According to r2SCAN+rVV10, NaTi₆H₂Cl₁₄ in No. 164 has a cell volume (23 atoms) of 495.2 Å³.

According to PBEsol, CrCdSTe in No. 156 has a volume of the conventional unit cell of 83.71 Å³ and a number of atoms in the cell of 4.